Q: What does r2SCAN with HSE06 band edges give for a Vac_Au center in gold(III) oxide in Fdd2 (assuming phase equilibrium with the bulk decomposition products) (remark: further charges may be stable)?
A: The E_f(q = +1, EF = E_VBM) is 2.42 eV, the E_f(q = 0, EF = E_VBM) is 3.36 eV, the E_f(q = -1, EF = E_VBM) is 4.83 eV, the E_f(q = -2, EF = E_VBM) is 6.73 eV and the E_f(q = -3, EF = E_VBM) is 9.53 eV.